Computed values

V3Si2O8 (space group P2_1/c, monoclinic), ion: Cu, by: interstitial, directions: 1 by a learned potential (on structures that it relaxed and DFT didn't) -> copper interstitial migration energy along the most favorable pathway (machine-learning potential) 3.434 eV